r²SCAN run on orthorhombic Sn2 V1 Zr8 in No. 71 finished: energy above hull = 91 meV/atom, cohesive energy = 5.37 eV/atom, states at Fermi level = 0.80 per eV per atom, unenhanced Sommerfeld coefficient = 20.7 mJ/(mol K²), density = 6.94 g/cm³, formation energy with spin-orbit coupling = -0.217 eV/atom
r2SCAN, harmonic, at constant volume run on cubic Fe16 Mn1 Si8 Ti7 in No. 225 finished: harmonic heat capacity at 298 K by r2SCAN = 675 J/(mol K)
r2SCAN+rVV10 run on Tl2AlCr2Te6 in C2/m finished: energy above hull = 56 meV/atom, cohesive energy = 3.22 eV/atom, states at Fermi level = 0.32 per eV per atom, unenhanced Sommerfeld coefficient = 8.4 mJ/(mol K²), density = 6.65 g/cm³, formation energy with spin-orbit coupling = -0.387 eV/atom
r²SCAN run on trigonal Cr2N (dichromium nitride) in No. 162 finished: vibrational entropy (50 K) = 1.5 J/(mol K), vibrational entropy (100 K) = 10.5 J/(mol K), vibrational entropy (200 K) = 34.5 J/(mol K), vibrational entropy (298 K) = 55.8 J/(mol K), vibrational entropy (600 K) = 101.4 J/(mol K), vibrational entropy (1000 K) = 138.3 J/(mol K) [measured: standard entropy = 64.9 J/(mol K) (298 K)]